Task: estimate the Monte Carlo on r2SCAN's valleys result for Al2MgSe4 (I-4, No. 82) (bands: r2scan, direction: fastest, kelvin: 300, field: 100, length: 50).
Answer: electron mobility along the field by Monte Carlo 160 cm²/(V s)

Task: estimate the ensemble Monte Carlo (on r2SCAN's valleys corrected by HSE06) result for Ga2Se5 (I4/m) (bands: hse06, direction: fastest, kelvin: 300, field: 100, length: 50) (remark: with couplings borrowed from higher states).
Answer: electron mobility along the field by Monte Carlo 140 cm²/(V s)